Task: estimate the r2SCAN+rVV10 result for CsK2Sn2Br7 (space group Imm2).
Answer: electric field gradient Vzz at Cs -1.53 ×10²¹ V/m², EFG asymmetry (Cs) 0.77, size of the Cs NMR quadrupolar coupling CQ 0.127 MHz, Cs NQR frequency ν_NQR (highest line) 0.025 MHz, electric field gradient Vzz at K 1.61 ×10²¹ V/m² and EFG asymmetry (K) 0.82

Task: estimate the DFT (r2SCAN) result for TiNbIn2 (space group P4/mmm, no. 123).
Answer: Ti 3d partial density of states at the Fermi level per eV per Ti atom 0.84, Nb 4d partial density of states at the Fermi level per eV per Nb atom 0.77, In 5s partial density of states at the Fermi level per eV per In atom 0.009 and In 5p partial density of states at the Fermi level per eV per In atom 0.13

Task: estimate the hybrid DFT (HSE06) result for an interstitial hydrogen atom in SrBi2O4 (space group C2/m, no. 12).
Answer: charge-state transition level (-1/+1) referenced to the VBM 3.40 eV and charge-state transition level (-1/+1) under the CBM 0.38 eV

Q: What does hybrid DFT (HSE06) give for scandium at the yttrium position (next to 2 B and 4 Se) in Y5BSe4 (space group I4/m, no. 87) (1 out of 15)?
A: The DOS near EF (about ±0.4 eV) is 0.284 states/eV per atom.